{"compound": "Sr6ZrO8", "space_group": "Fm-3m, #225", "system": "lithium at the strontium position (LiSr), growth conditions most conducive to defect formation", "method": "r2SCAN with HSE06 band edges", "E_f(q = +1, EF = E_VBM) [eV]": 1.25, "E_f(q = 0, EF = E_VBM) [eV]": 1.71, "E_f(q = -1, EF = E_VBM) [eV]": 2.88}
{"compound": "K3PaBr6", "space_group": "P21/c, #14", "method": "r2SCAN+rVV10", "modulus of the Pa atomic spin moment with SO coupling [μ_B]": 1.68, "total spin moment (SOC included) [μB per formula unit]": 1.92}